Q: What does r2SCAN+rVV10 give for Ca8As5Se (I-4)?
A: The formation energy per atom is -1.5 eV atom⁻¹.

Task: estimate the r²SCAN result for the 193Ir Mössbauer spectrum of Zr2Rh4Ir2B (I4/mmm).
Answer: Ir Mössbauer shift δ (w.r.t. Ir metal) 0.65 mm/s

Q: What does HSE06 with r2SCAN's spin-orbit shift give for a vertical BN/In2Se3-down heterostructure of monolayers?
A: The calculated E_g(In2Se3-down) is 1.50 eV and the calculated E_g(BN) is 5.65 eV.

Q: What does r2SCAN+rVV10 give for CaPt2BP (I4mm) (lattice parameters set to CaCo2BP values)?
A: The DOS near E_F (about ±0.2 eV) is 0.289 states/eV per atom.

Task: estimate the r2SCAN+rVV10 result for BaSrMgAs2 (Cmc2_1).
Answer: 44 component of the elastic stiffness tensor in Voigt notation 20.6 GPa, 55 component of the elastic stiffness tensor in Voigt notation 32.5 GPa and 66 component of the elastic stiffness tensor in Voigt notation 26.3 GPa

Task: estimate the r2SCAN+rVV10 shifted to the HSE06 gap result for C12H5Cl2N5O7 (P-1).
Answer: zero-frequency electronic refractive index 1.96, ε_∞ 3.82, n(589 nm) 2.08, optical anisotropy Δn in the long-wavelength limit 0.569, birefringence at a wavelength of 589 nm 0.734 and Abbe number (ν_d) 8.0

Task: estimate the r2SCAN+rVV10 result for RbLi3Hg4Br12 (R32).
Answer: Rb-site V_zz 1.79 ×10²¹ V/m², asymmetry parameter of the electric field gradient at Rb 0.00, Rb NQCC (absolute value) 5.78 MHz, highest Rb NQR frequency 2.89 MHz and Li-site V_zz 0.012 ×10²¹ V/m²

Task: estimate the r²SCAN result for MgPd2Ga4 (P42/mnm).
Answer: average atomic basin volume of magnesium from Bader analysis 6.7 Å³, average atomic basin volume of palladium from Bader analysis 21.8 Å³ and average atomic basin volume of gallium from Bader analysis 16.8 Å³

Task: estimate the r²SCAN result for AcRuIrGe2 (I-4m2).
Answer: Ac 6d orbital occupancy per atom 2.1, band center ε_6d − E_F of occupied Ac states -3.51 eV, Ac 5f orbital occupancy per atom 0.5, band center ε_5f − E_F of occupied Ac states -3.64 eV, Ru 4d orbital occupancy per atom 7.4 and band center ε_4d − E_F of occupied Ru states -2.45 eV

Task: estimate the r²SCAN result for the (001) facet of X2-lutetium oxyorthosilicate (C2/c) (Lu-terminated, with O and O beneath).
Answer: surface energy σ 1.5 J/m2

Q: What does r²SCAN give for half-Heusler LiInSn?
A: The D_calc is 5.27 g/cm^3, the cohesive energy (E_coh) is 2.67 eV atom⁻¹ and the total DOS at the Fermi energy is 0.041 per eV per atom.

Task: estimate the r2SCAN+rVV10 with HSE06 band edges result for O at the P position in orthorhombic silicon diphosphide (Pbam) (at (0.17, 0.3, 0), Wyckoff 4g, synthesis conditions most conducive to this defect).
Answer: formation energy at the VBM for charge state +1 1.52 eV, formation energy at the VBM for charge state 0 2.53 eV and formation energy at the VBM for charge state -1 4.05 eV

Task: estimate the HSE result for Y2UC3 (C2/m).
Answer: mean atomic volume 16 Å^3/atom

Q: What does HSEsol give for TiMo2 (Fd-3m)?
A: The DOS near E_F (about ±0.4 eV) is 0.424 states/eV per atom.

Q: What does r2SCAN+rVV10 with HSE06 band edges give for interstitial S in Ge3SeS2 (P21/m) (in the growth that favours it most) (remark: further charges may be stable)?
A: The formation energy for E_F in the middle of the band gap is 1.30 eV.

Task: estimate the r2SCAN+rVV10 with HSE06 band edges result for the cubic AlAs(110)/cubic AlP(110) heterojunction.
Answer: barrier height for holes going from AlAs to AlP 0.72 eV

Task: estimate the r²SCAN result for Mg2FeRuP2 (Ibam).
Answer: formation energy per atom -0.5 eV atom⁻¹

Task: estimate the HSE result for As on S's site in LaAg3P2S8 (C2/c) (site 8f at 0.13 0.05 0.02).
Answer: (0/+1) thermodynamic transition level below the conduction band edge 2.76 eV, (−1/0) thermodynamic transition level above the valence band edge 1.34 eV and (−1/0) thermodynamic transition level below the conduction band edge 1.70 eV

Task: estimate the r²SCAN result for Au3InSb (Cmcm).
Answer: density of electronic states at ε_F 0.28 per eV per atom

Task: estimate the r²SCAN result for Ca2ScAlS5 (Cmc2_1).
Answer: specific heat at constant volume at 298 K 0.642 J/(g K)

Task: estimate the r²SCAN result for Pt2IBr3 (P1) (-2% (001) biaxial strain).
Answer: wavenumber of the lowest-lying optical phonon at the Brillouin zone centre (negative if imaginary) 31.56 cm^-1, direction-averaged optical dielectric constant 6.418 and n_∞ (orientational average) 2.533

Q: What does r²SCAN give for Nb2CoNi3 (P6_3/mmc)?
A: The absorptive part ε_2 of the interband dielectric function averaged from 800 to 2500 nm is 68.

Q: What does r2SCAN+U give for ZnCoAs2O7 (P2_1/c)?
A: The Co NQCC (absolute value) is 86.2 MHz and the highest Co NQR frequency is 17.6 MHz.

Task: estimate the r²SCAN result for Au4Zn5Al (C2/m).
Answer: optical absorption per unit volume of a small spherical particle in water between 400 and 700 nm 11 μm²/μm³ and optical absorption per unit volume of a small spherical particle in water between 700 and 1350 nm 2.0 μm²/μm³